r²SCAN+rVV10 run on Cr6Rb4S7 (No. 38) finished: net magnetic moment = 0.00 μB/formula unit
r2SCAN run on ClKO5 (No. 8) finished: total spin moment = 0.00 μB/formula unit
PBE run on CdNi4O8Zn (No. 216) (remark: another spin order may be lower) finished: total spin moment per formula unit = 3.99 μB
r²SCANh run on rutile GeO2 finished: magnetic moment = 0.00 μB per formula unit
r2SCAN run on AgBiS2 (C2/c) finished: magnetic moment per formula unit = 0.00 μB
r²SCAN+rVV10 run on K2In2TeS3 (C2/c) finished: total magnetic moment = 0.00 μB/formula unit
r2SCAN run on CrPt7 (No. 225) finished: magnetic moment per formula unit = 4.31 μB
r2SCAN run on CoSbSe (No. 10) (remark: the magnetic order is undecided) finished: magnetic moment = 0.19 μB per formula unit
revTPSS run on MnNiP (No. 189) (remark: other calculations of this phase find no net moment) finished: net magnetic moment = 2.24 μB/formula unit
LDA run on Fe2Ge2Np (No. 139) (remark: another spin order may be lower) finished: total magnetic moment = 2.89 μB per formula unit
PBE run on Al5Am3Ga4 (No. 123) finished: net moment per formula unit = 0.00 μB
r2SCAN run on C4FeSc3 (No. 71) finished: net magnetic moment per f.u. = 0.00 μB
LDA run on F5FeGa (No. 12) (remark: other calculations of this phase find no net moment) finished: magnetic moment = 4.00 μB/formula unit
HSE06+D3 run on Cs8Cu3Li5Te8 (No. 6) finished: total spin moment per formula unit = 0.00 μB
r²SCAN+rVV10 run on BiBr2F (No. 71) finished: total spin moment = 0.00 μB per formula unit
HSE06 run on NpAsTe (P4/nmm) (remark: other calculations of this phase find no net moment) finished: net moment = 3.48 μB/formula unit
r²SCAN+rVV10 run on Al2MgO4 spinel (No. 227) finished: total magnetic moment = 0.00 μB/formula unit
r2SCAN run on Al3C4Hf2 (No. 194) finished: total spin moment = 0.00 μB/formula unit
WC run on GaGeMn2 (No. 107) (remark: doubtful: the result may owe much to the strain of another method's geometry) finished: total spin moment = 5.38 μB per formula unit
r²SCAN+rVV10 run on MnO3Pb (No. 13) (remark: the magnetic order is undecided) finished: net magnetic moment = 2.96 μB per formula unit
r2SCAN run on Cu4HfLi (No. 216) finished: total magnetic moment = 0.00 μB/formula unit
HSE06 run on CdCuITe (No. 156) finished: net magnetic moment = 0.00 μB/formula unit
r2SCAN run on Ca3Ge4Re4 (No. 217) finished: magnetic moment = 0.00 μB per formula unit
r2SCAN run on MnGa2Sn6 (P-62m) (remark: not the ground state) finished: net moment = 3.28 μB/formula unit